(321)-oriented PdHf2 surface (space group I4/mcm)
functional: r2SCAN meta-GGA
E_vac − E_F: 3.92 eV

(001)-oriented Ti2HfN4 surface (space group Cmcm)
functional: DFT (PBEsol)
E_vac − E_F: 5.34 eV

(11-20)-oriented Al13Fe3 surface (space group R3c), no spin
functional: r2SCAN meta-GGA
E_vac − E_F: 4.18 eV

(100)-oriented rock-salt titanium mononitride surface
functional: r2SCAN meta-GGA
E_vac − E_F: 2.75 eV
experimental value: TiN (Fm-3m): work function 4.6 eV

(010)-oriented Cu2Ca2Si surface (space group C2/c), 11.0 Å film
functional: HISS
E_vac − E_F: 3.16 eV

(0001)-oriented Ir2FeBa3O9 surface (space group P6_3/mmc), top layer a half-occupied layer of Fe, then 3 O
functional: r2SCAN meta-GGA
E_vac − E_F: 3.41 eV

(111)-oriented cubic rhenium trioxide surface (space group Pm-3m), top layer a half-occupied layer of O, then Re
functional: r2SCAN meta-GGA
E_vac − E_F: 6.07 eV
experimental value: ReO3 (Pm-3m): work function 6.75 eV (film, polycrystalline)

Fe5Si (space group P-3m1), (10-14) surface
functional: r2SCAN meta-GGA
E_vac − E_F: 4.12 eV

V2Ga, (110) film, about 11 Å thick, with Al for the outermost Ga
functional: r2SCAN meta-GGA
remark: doubtful
E_vac − E_F: 4.72 eV

(110)-oriented RhNbGe surface (space group F-43m)
functional: r2SCAN+rVV10
E_vac − E_F: 4.30 eV

CuIr, slab cut parallel to the (100) plane, about 11 Å thick ({111} on the underlying cubic axes), with Pt for the outermost Cu
functional: DFT (PBEsol)
E_vac − E_F: 5.69 eV

(100)-oriented Co2GeAs surface (space group P2_1/c), no spin
functional: r2SCAN meta-GGA
E_vac − E_F: 4.83 eV

(100)-oriented IrUSi3 surface (space group I4mm), 6.2 Å film
functional: PBEsol+D3(BJ)
E_vac − E_F: 4.25 eV

(001)-oriented ThCr2Si2-type Ir2HoSi2 surface, top layer Si, then 2 Ir
functional: r2SCAN meta-GGA
E_vac − E_F: 4.67 eV

In2Bi (space group P63/mmc), (11-20) surface, ending in In2Bi over In2Bi
functional: r2SCAN+rVV10
E_vac − E_F: 4.00 eV

Ti5VFe4 (space group R-3m), (11-20) surface
functional: r2SCAN meta-GGA
E_vac − E_F: 4.56 eV